DFT-r2SCAN predicts that CaMgPt2Ga2 (P-3m1) has a reflection dip wavelength λ_dip of 410 nm and a reflectance at the dip of 34 %.

DFT-r2SCAN predicts that SrLaPt2As2 (P-3m1) has a reflection dip wavelength λ_dip of 480 nm and a reflectance at the dip of 29 %.

DFT-r2SCAN predicts that Ca3Pd6In2 (Im-3m) has a reflection dip wavelength λ_dip of 440 nm and a reflectance at the dip of 43 %.

r²SCAN+rVV10 gives Ca2PdBi2 (C2/m) a reflection dip wavelength λ_dip of 570 nm and a reflectance at the dip of 37 %.

DFT-r2SCAN gives InRh2Te3 (P-3m1) a reflection dip wavelength λ_dip of 580 nm and a reflectance at the dip of 50 %.

DFT-r2SCAN gives MgCu2P2 (P-3m1) a reflection dip wavelength λ_dip of 450 nm and a reflectance at the dip of 16 %.

DFT-r2SCAN predicts that Be (P63/mmc) has a reflection dip wavelength λ_dip of 400 nm and a reflectance at the dip of 48 %.

DFT-r2SCAN gives K2TaTe3O12 (R-3m) a reflection dip wavelength λ_dip of 650 nm and a reflectance at the dip of 5 %.

DFT-r2SCAN predicts that Ca2Ni4Ge3P (P4mm) has a reflection dip wavelength λ_dip of 600 nm and a reflectance at the dip of 34 %.

r²SCAN+rVV10 gives TiSnS4 (P2/m) a reflection dip wavelength λ_dip of 420 nm and a reflectance at the dip of 26 %.

DFT-r2SCAN gives LaPdGe (P-6m2) a reflection dip wavelength λ_dip of 560 nm and a reflectance at the dip of 39 %.

DFT-r2SCAN predicts that Eu3Ga5 (Cmcm) has a reflection dip wavelength λ_dip of 700 nm and a reflectance at the dip of 49 %.